Simulation summary

hexagonal HfS [P6<sub>3</sub>/mmc]
functional: PET-OMat-S (machine-learned potential)
unit cell volume (4 atoms): 67.77 Å³